First-principles data

According to SevenNet-l3i5 (machine-learned potential), ScCo₂B₂ (#70) (remark: doubtful: it relaxed to a cell whose proportions differ from the given one's by over 8%) has a cell volume V of 453.5 Å³ and a number of formula units Z of 8.
According to DFT (LDA), Pb₄Cd₄S₇Se (#8) has a cell volume V of 874.4 Å³ and a number of atoms in the cell of 32.
At the hybrid DFT (HSE06) level, Sr5Nb5O17 (Pnnm) shows a cell volume V of 739.8 Å³ and a number of atoms in the cell of 54.
According to PBE+U, EuZnGe (#194) has a cell volume V of 293.4 Å³ and a number of formula units Z of 4.
According to DFT (r2SCAN), LuWF₆ (#225) has a cell volume V of 584.9 Å³, a number of atoms in the cell of 32 and a volume per atom of 18.28 Å³.
At the DFT (r2SCAN) level, BaZrPb₂O₆ (#99) shows a cell volume V of 151.8 Å³ and a number of formula units Z of 1.
At the PBE+D3(BJ) level, Janus SnSSe (#156) shows a cell volume V of 71.76 Å³ and a number of atoms in the cell of 3.
At the DFT (r2SCAN) level, CsCl-type TiRh shows a cell volume V of 29.52 Å³, a number of formula units Z of 1 and a volume per atom of 14.76 Å³.
At the HSE12 level, Fe₂Ni (#164) (remark: doubtful) shows a cell volume V of 74.52 Å³ and a number of formula units Z of 2.
According to hybrid DFT (HSE06), MgAlAsTe (#33) has a cell volume V of 446.7 Å³ and a number of formula units Z of 4.
According to SevenNet-l3i5 (machine-learned potential), Li2SrTa2O7 (I4/mmm) has a cell volume V of 294.4 Å³ and a number of atoms in the cell of 24.
According to DFT-PBEsol, Ta3V3Nb (R-3) has a cell volume V (hexagonal axes) of 657.8 Å³ and a number of formula units Z of 6.
According to PET-OMAD-S (machine-learned potential), ε-Cu₃Sn (#59) has a cell volume V (8 atoms) of 110.3 Å³.
At the DFT (r2SCAN) level, Ta₂MoSi (#133) shows a cell volume V of 516.8 Å³ and a number of formula units Z of 8.
According to r2SCAN+rVV10, Cs₂TeSeS (#4) has a cell volume V of 370.7 Å³ and a number of atoms in the cell of 10.
According to PET-OMAD-S (machine-learned potential), Ge₂Si (#44) has a cell volume V (Z = 4) of 260.4 Å³.
According to DFT (r2SCAN), Ti2Ge (I4/mcm) has a cell volume V of 193.8 Å³, a number of formula units Z of 4 and a volume per atom of 16.15 Å³.
According to PBE+U, CsCoV₂O₇ (#13) has a cell volume V (22 atoms) of 298.5 Å³.
At the PBE+D4 level, AlSb (F-43m) shows a cell volume V of 233.7 Å³ and a number of formula units Z of 4.
According to CHGNet 0.3.0 (machine-learned potential), CaPbTi₂O₆ (#25) (remark: doubtful: it relaxed to a cell whose proportions differ from the given one's by over 8%) has a cell volume V of 136.7 Å³ and a number of formula units Z of 1.
At the BEEF-vdW level, zinc blende GaP (#216) shows a cell volume V of 168.8 Å³ and a number of atoms in the cell of 8.
At the DFT-PBEsol level, Mg₆SSe₅ (#156) shows a cell volume V (Z = 1) of 306.3 Å³.
According to PBEsol+D3, ordered Ga₀.₇₅Al₀.₂₅N (#156) has a cell volume V (8 atoms) of 91.09 Å³.
According to DFT (r2SCAN), Sr2MgTeO6 (C2/m) has a cell volume V of 248.8 Å³ and a number of formula units Z of 2.
According to hybrid DFT (HSE06), RuFe₃Al₄ (#123) (remark: doubtful: it relaxed to a cell whose proportions differ from the given one's by over 8%) has a cell volume V (8 atoms) of 107.6 Å³ and a volume per atom of 13.45 Å³.
At the r2SCAN+U level, Fe3OF5 (Cmmm) shows a cell volume V (36 atoms) of 423.7 Å³.
At the hybrid DFT (HSE06) level, CaRhNiSi₂ (#119) shows a cell volume V (Z = 2) of 157.4 Å³.
According to DFT-PBEsol, LaAg₄Zn (#65) has a cell volume V of 238.3 Å³ and a number of atoms in the cell of 12.
At the EAM (force field) level, Ni₃Fe (#12) shows a cell volume V (Z = 2) of 88.46 Å³.
According to GAM, TiMoN (#74) has a cell volume V of 145.8 Å³ and a number of formula units Z of 4.
According to vdW-DF-C09, zincite (ZnO) has a cell volume V of 47.07 Å³, a number of atoms in the cell of 4 and a volume per atom of 11.77 Å³.
According to MACE-MPA-0 (machine-learned potential), SnPtO4 (Cmmm) has a cell volume V of 144.5 Å³ and a number of formula units Z of 2.